YPdAg (space group Cmcm); r²SCAN; ω<sub>p</sub>: 4.23 eV; Fermi velocity v<sub>F</sub> (rms): 5.44 ×10⁵ m/s; product of electrical resistivity ρ and carrier mean free path λ: 16.9 ×10⁻¹⁶ Ω m²; lowest free-carrier plasma energy: 3.50 eV; maximum Drude plasma frequency: 4.75 eV; ρλ product along the best axis: 15.1 ×10⁻¹⁶ Ω m²
LaScPd3 (space group P21/c); r²SCAN; ω<sub>p</sub>: 1.91 eV; Fermi velocity v<sub>F</sub> (rms): 2.35 ×10⁵ m/s; product of electrical resistivity ρ and carrier mean free path λ: 34.9 ×10⁻¹⁶ Ω m²; lowest free-carrier plasma energy: 1.64 eV; maximum Drude plasma frequency: 2.20 eV; ρλ product along the best axis: 28.7 ×10⁻¹⁶ Ω m²
Ta2NbS6 (space group C2/m); r²SCAN+rVV10; ω<sub>p</sub>: 2.89 eV; Fermi velocity v<sub>F</sub> (rms): 4.06 ×10⁵ m/s; product of electrical resistivity ρ and carrier mean free path λ: 25.4 ×10⁻¹⁶ Ω m²; lowest free-carrier plasma energy: 1.07 eV; maximum Drude plasma frequency: 4.31 eV; ρλ product along the best axis: 11.9 ×10⁻¹⁶ Ω m²
intermetallic Mg<sub>2</sub>Pd<sub>3</sub>Ag (space group P-3m1); r²SCAN; ω<sub>p</sub>: 5.34 eV; Fermi velocity v<sub>F</sub> (rms): 6.98 ×10⁵ m/s; product of electrical resistivity ρ and carrier mean free path λ: 13.9 ×10⁻¹⁶ Ω m²; lowest free-carrier plasma energy: 4.72 eV; maximum Drude plasma frequency: 5.62 eV; ρλ product along the best axis: 13.0 ×10⁻¹⁶ Ω m²
intermetallic La<sub>2</sub>Ni<sub>4</sub>InGa (space group P-3m1); r²SCAN; ω<sub>p</sub>: 4.39 eV; Fermi velocity v<sub>F</sub> (rms): 4.51 ×10⁵ m/s; product of electrical resistivity ρ and carrier mean free path λ: 12.4 ×10⁻¹⁶ Ω m²; lowest free-carrier plasma energy: 3.38 eV; maximum Drude plasma frequency: 4.81 eV; ρλ product along the best axis: 10.7 ×10⁻¹⁶ Ω m²
YbSi2 (space group I41/amd); r²SCAN; ω<sub>p</sub>: 3.09 eV; Fermi velocity v<sub>F</sub> (rms): 4.11 ×10⁵ m/s; product of electrical resistivity ρ and carrier mean free path λ: 23.2 ×10⁻¹⁶ Ω m²; lowest free-carrier plasma energy: 2.95 eV; maximum Drude plasma frequency: 3.16 eV; ρλ product along the best axis: 21.8 ×10⁻¹⁶ Ω m²
LaPt4Zn (space group P-6m2); r²SCAN; ω<sub>p</sub>: 3.83 eV; Fermi velocity v<sub>F</sub> (rms): 4.08 ×10⁵ m/s; product of electrical resistivity ρ and carrier mean free path λ: 15.0 ×10⁻¹⁶ Ω m²; lowest free-carrier plasma energy: 3.48 eV; maximum Drude plasma frequency: 4.46 eV; ρλ product along the best axis: 11.4 ×10⁻¹⁶ Ω m²
YHfGe<sub>4</sub> (yttrium hafnium germanide) (space group Amm2); r²SCAN; ω<sub>p</sub>: 4.14 eV; Fermi velocity v<sub>F</sub> (rms): 7.24 ×10⁵ m/s; product of electrical resistivity ρ and carrier mean free path λ: 22.5 ×10⁻¹⁶ Ω m²; lowest free-carrier plasma energy: 2.30 eV; maximum Drude plasma frequency: 4.93 eV; ρλ product along the best axis: 15.7 ×10⁻¹⁶ Ω m²
La3Ni3Ga2 (space group Cmcm); r²SCAN; ω<sub>p</sub>: 2.63 eV; Fermi velocity v<sub>F</sub> (rms): 2.79 ×10⁵ m/s; product of electrical resistivity ρ and carrier mean free path λ: 21.3 ×10⁻¹⁶ Ω m²; lowest free-carrier plasma energy: 1.98 eV; maximum Drude plasma frequency: 3.10 eV; ρλ product along the best axis: 16.0 ×10⁻¹⁶ Ω m²
KLiUSe<sub>3</sub> (potassium lithium uranium selenide) (space group Cmcm); r²SCAN+rVV10; ω<sub>p</sub>: 1.44 eV; Fermi velocity v<sub>F</sub> (rms): 2.41 ×10⁵ m/s; product of electrical resistivity ρ and carrier mean free path λ: 64.5 ×10⁻¹⁶ Ω m²; lowest free-carrier plasma energy: 0.20 eV; maximum Drude plasma frequency: 1.92 eV; ρλ product along the best axis: 40.5 ×10⁻¹⁶ Ω m²
intermetallic SrRh<sub>4</sub>Sn<sub>6</sub> (space group I-42m); r²SCAN; ω<sub>p</sub>: 2.87 eV; Fermi velocity v<sub>F</sub> (rms): 4.94 ×10⁵ m/s; product of electrical resistivity ρ and carrier mean free path λ: 33.1 ×10⁻¹⁶ Ω m²; lowest free-carrier plasma energy: 1.92 eV; maximum Drude plasma frequency: 3.24 eV; ρλ product along the best axis: 27.1 ×10⁻¹⁶ Ω m²
Cm<sub>2</sub>Sb (space group I4/mmm); r²SCAN+rVV10; ω<sub>p</sub>: 3.23 eV; Fermi velocity v<sub>F</sub> (rms): 4.30 ×10⁵ m/s; product of electrical resistivity ρ and carrier mean free path λ: 22.7 ×10⁻¹⁶ Ω m²; lowest free-carrier plasma energy: 2.39 eV; maximum Drude plasma frequency: 3.57 eV; ρλ product along the best axis: 19.0 ×10⁻¹⁶ Ω m²
Nb3WTe7Se (space group R3m); r²SCAN+rVV10; ω<sub>p</sub>: 1.53 eV; Fermi velocity v<sub>F</sub> (rms): 2.74 ×10⁵ m/s; product of electrical resistivity ρ and carrier mean free path λ: 61.1 ×10⁻¹⁶ Ω m²; lowest free-carrier plasma energy: 0.13 eV; maximum Drude plasma frequency: 1.87 eV; ρλ product along the best axis: 40.9 ×10⁻¹⁶ Ω m²
SrCaCu<sub>4</sub>Ge<sub>2</sub> (strontium calcium copper germanide) (space group P-6m2); r²SCAN; ω<sub>p</sub>: 4.71 eV; Fermi velocity v<sub>F</sub> (rms): 7.47 ×10⁵ m/s; product of electrical resistivity ρ and carrier mean free path λ: 17.6 ×10⁻¹⁶ Ω m²; lowest free-carrier plasma energy: 2.56 eV; maximum Drude plasma frequency: 5.48 eV; ρλ product along the best axis: 13.6 ×10⁻¹⁶ Ω m²
intermetallic La<sub>8</sub>FeSn<sub>2</sub> (space group C2/m); r²SCAN; ω<sub>p</sub>: 1.93 eV; Fermi velocity v<sub>F</sub> (rms): 2.30 ×10⁵ m/s; product of electrical resistivity ρ and carrier mean free path λ: 33.5 ×10⁻¹⁶ Ω m²; lowest free-carrier plasma energy: 1.62 eV; maximum Drude plasma frequency: 2.23 eV; ρλ product along the best axis: 27.2 ×10⁻¹⁶ Ω m²
Zr2Ga2Al (space group P4/mbm); r²SCAN; ω<sub>p</sub>: 2.88 eV; Fermi velocity v<sub>F</sub> (rms): 4.33 ×10⁵ m/s; product of electrical resistivity ρ and carrier mean free path λ: 26.1 ×10⁻¹⁶ Ω m²; lowest free-carrier plasma energy: 2.33 eV; maximum Drude plasma frequency: 3.75 eV; ρλ product along the best axis: 14.7 ×10⁻¹⁶ Ω m²
Sr2Mg16Ag (space group R3m); r²SCAN; ω<sub>p</sub>: 3.84 eV; Fermi velocity v<sub>F</sub> (rms): 5.56 ×10⁵ m/s; product of electrical resistivity ρ and carrier mean free path λ: 20.0 ×10⁻¹⁶ Ω m²; lowest free-carrier plasma energy: 3.47 eV; maximum Drude plasma frequency: 4.48 eV; ρλ product along the best axis: 15.4 ×10⁻¹⁶ Ω m²
LaAg9Zn3 (space group C2/m); r²SCAN; ω<sub>p</sub>: 4.99 eV; Fermi velocity v<sub>F</sub> (rms): 6.77 ×10⁵ m/s; product of electrical resistivity ρ and carrier mean free path λ: 14.3 ×10⁻¹⁶ Ω m²; lowest free-carrier plasma energy: 4.73 eV; maximum Drude plasma frequency: 5.26 eV; ρλ product along the best axis: 13.0 ×10⁻¹⁶ Ω m²
intermetallic YPdIn<sub>4</sub> (space group Cmcm); r²SCAN; ω<sub>p</sub>: 4.07 eV; Fermi velocity v<sub>F</sub> (rms): 7.54 ×10⁵ m/s; product of electrical resistivity ρ and carrier mean free path λ: 23.8 ×10⁻¹⁶ Ω m²; lowest free-carrier plasma energy: 3.14 eV; maximum Drude plasma frequency: 5.06 eV; ρλ product along the best axis: 16.0 ×10⁻¹⁶ Ω m²
Zr<sub>2</sub>Pd<sub>3</sub>Si<sub>4</sub> (zirconium palladium silicide) (space group Cmce); r²SCAN; ω<sub>p</sub>: 3.04 eV; Fermi velocity v<sub>F</sub> (rms): 3.85 ×10⁵ m/s; product of electrical resistivity ρ and carrier mean free path λ: 22.4 ×10⁻¹⁶ Ω m²; lowest free-carrier plasma energy: 2.36 eV; maximum Drude plasma frequency: 3.48 eV; ρλ product along the best axis: 16.6 ×10⁻¹⁶ Ω m²
intermetallic La<sub>3</sub>Ir (space group Pnma); r²SCAN; ω<sub>p</sub>: 2.01 eV; Fermi velocity v<sub>F</sub> (rms): 2.24 ×10⁵ m/s; product of electrical resistivity ρ and carrier mean free path λ: 29.6 ×10⁻¹⁶ Ω m²; lowest free-carrier plasma energy: 1.99 eV; maximum Drude plasma frequency: 2.04 eV; ρλ product along the best axis: 28.8 ×10⁻¹⁶ Ω m²
Ta6Nb5Au (space group Immm); r²SCAN; ω<sub>p</sub>: 3.95 eV; Fermi velocity v<sub>F</sub> (rms): 3.28 ×10⁵ m/s; product of electrical resistivity ρ and carrier mean free path λ: 11.3 ×10⁻¹⁶ Ω m²; lowest free-carrier plasma energy: 3.64 eV; maximum Drude plasma frequency: 4.13 eV; ρλ product along the best axis: 10.5 ×10⁻¹⁶ Ω m²
intermetallic SrCa<sub>5</sub>Cd<sub>4</sub> (space group P4/mmm); r²SCAN; ω<sub>p</sub>: 4.65 eV; Fermi velocity v<sub>F</sub> (rms): 6.10 ×10⁵ m/s; product of electrical resistivity ρ and carrier mean free path λ: 15.4 ×10⁻¹⁶ Ω m²; lowest free-carrier plasma energy: 3.99 eV; maximum Drude plasma frequency: 4.94 eV; ρλ product along the best axis: 14.5 ×10⁻¹⁶ Ω m²
BaCu<sub>3</sub>Pd<sub>4</sub>O<sub>12</sub> (barium copper palladium oxide) (space group Im-3); r²SCAN+U; ω<sub>p</sub>: 0.91 eV; Fermi velocity v<sub>F</sub> (rms): 1.32 ×10⁵ m/s; product of electrical resistivity ρ and carrier mean free path λ: 102 ×10⁻¹⁶ Ω m²; degree of transport spin polarisation: 71 %